First-principles data

crystal & symmetry & system & method & remark & ΔEf [eV] \\
\hline
MnNiCl6 & P-31m, no. 162 & neutral point defect H_i, pure-element reservoirs, 24-atom supercell & PET-OMat-S (machine-learned potential) & doubtful: it includes the strain energy of another functional's geometry & -0.1 \\
Y2CoZn & Fm-3m, no. 225 & neutral point defect Zn_Y, pure-element reservoirs, 32-atom supercell & optB88-vdW & doubtful: it includes the strain energy of another functional's geometry & 1.2 \\